{"compound": "CuHfPd2", "space_group": "I4/mmm", "method": "PBEsol", "bulk modulus [GPa]": 187}
{"compound": "Cd2Hg2S5Zn", "space_group": "I-4m2", "system": "-1.5% biaxial strain in (001), no Poisson relaxation", "method": "PBEsol", "energy relative to the unstrained cell [meV/atom]": 4.630, "mean in-plane stress, positive in tension [GPa]": -2.151}
{"compound": "3R-CuO2Rh", "system": "Zn_Cu defect, in the growth regime where the defect forms most readily", "method": "r2SCAN with HSE06 band edges", "remark": "further charges may be stable", "formation energy with Fermi level at valence band top (charge +1) [eV]": 0.30, "formation energy with Fermi level at valence band top (charge 0) [eV]": 2.38}
{"compound": "C2Mg", "space_group": "P4_2/mnm", "system": "+1.6% biaxial strain in (110), no Poisson relaxation", "method": "HSE06", "calculated band gap [eV]": 3.90}